First-principles data

cubic Li3HSe (Pm-3m) was studied in r²SCAN, where its heat of formation equals -1.01 eV atom⁻¹.
tetragonal TaV3O4(PO4)4 (I4) was studied in r2SCAN+U, where its heat of formation equals -2.51 eV atom⁻¹.
Within r²SCAN, cubic TiNiZn2 (F-43m) is found to have a heat of formation of -0.31 eV atom⁻¹.
Within r²SCAN, orthorhombic Y4PS3 (Cmmm) is found to have a heat of formation of -2.21 eV atom⁻¹.
trigonal SrHoInBr6 (P-31c) was studied in r2SCAN+rVV10, where its heat of formation equals -1.88 eV atom⁻¹.
Within r²SCAN, triclinic Y7MgZr8N16 (P-1) is found to have a heat of formation of -1.92 eV atom⁻¹.
orthorhombic CaGa (Pnma) was studied in r²SCAN, where its heat of formation equals -0.53 eV atom⁻¹.
Within r2SCANh, K2Na2Bi2Si2O7(CO3)2 (C2) is found to have a heat of formation of -2.06 eV atom⁻¹.
Within MACE-MPA-0 (a learned potential that was trained on PBE), at its own relaxed structure and not DFT's, hexagonal Hf5Sn3 (P63/mcm) is found to have a heat of formation of -0.39 eV atom⁻¹.
hexagonal YMnPb (P63/mmc) was studied in vdW-DF (remark: doubtful: it includes the strain energy of another functional's geometry), where its heat of formation equals -0.09 eV atom⁻¹.
tetragonal Ga2GeTe (I-42d) was studied in PET-OMat-S (machine-learned potential), where its heat of formation equals -0.19 eV atom⁻¹.
monoclinic NbNi2Te2Se (P21/m) was studied in r2SCAN+D3(BJ), where its heat of formation equals -0.47 eV atom⁻¹.
monoclinic Tl2CeCu2S4 (C2/m) was studied in r2SCANh, where its heat of formation equals -1.01 eV atom⁻¹.
Within r2SCAN+U, rhombohedral MnSiF6 (R-3) is found to have a heat of formation of -3.29 eV atom⁻¹.
Within PET-OMAD-S (machine-learned potential), Hf3Ir5 (Pbam) is found to have a heat of formation of -0.84 eV atom⁻¹.
Within r2SCAN+rVV10, orthorhombic Sb2Te3 (Pnma) is found to have a heat of formation of -0.11 eV atom⁻¹. As measured, Sb2Te3 (rhombohedral, R-3m) has a formation enthalpy of -56.5 kJ/mol (298 K).
Within r²SCAN, trigonal La6FeSn2S14 (P3) is found to have a heat of formation of -1.83 eV atom⁻¹.
tetragonal LaY2InN (P4/mmm) was studied in GGA-PBEsol, where its heat of formation equals -1.03 eV atom⁻¹.
Within r²SCAN, rhombohedral Sc8GeAs3Te4 (R-3m) is found to have a heat of formation of -1.44 eV atom⁻¹.
Pd30In2Bi8P (P4/mmm) (no spin) was studied in r²SCAN, where its heat of formation equals -0.29 eV atom⁻¹.
monoclinic Ba5B29O4 (C2) was studied in r²SCAN, where its heat of formation equals -0.88 eV atom⁻¹.
monoclinic RbAgAu2S2 (C2/m) was studied in r2SCAN+rVV10, where its heat of formation equals -0.49 eV atom⁻¹.
Within r²SCAN, tetragonal MgHf3Ru2 (P4/mmm) is found to have a heat of formation of -0.48 eV atom⁻¹.
Within r²SCAN, tetragonal Y2Rh5Ga2Sb (P4/mbm) is found to have a heat of formation of -0.87 eV atom⁻¹.
rhombohedral SrNiF6 (R-3m) was studied in r²SCAN, where its heat of formation equals -2.74 eV atom⁻¹.
Within r2SCAN+rVV10, orthorhombic Y4SiC2 (Cmcm) is found to have a heat of formation of -0.57 eV atom⁻¹.
rhombohedral Cs4ZnAsP (R3m) was studied in MACE-MPA-0+D3(BJ) (machine-learned potential), where its heat of formation equals -0.38 eV atom⁻¹.
monoclinic ScYO4 (Cm) was studied in OFR2, where its heat of formation equals -3.06 eV atom⁻¹.
Within r²SCAN, monoclinic SrSnSiO5 (C2/c) is found to have a heat of formation of -2.74 eV atom⁻¹.
orthorhombic YMnGa (Pnma) was studied in r²SCAN, where its heat of formation equals -0.51 eV atom⁻¹.
Within r²SCAN, monoclinic Pb2(PO4)I (P21/c) is found to have a heat of formation of -1.84 eV atom⁻¹.
A statistically disordered mixed crystal of Sc3.75Ti1.25Si3 (P63/mcm) was studied in r²SCAN, where its heat of formation equals -0.76 eV atom⁻¹.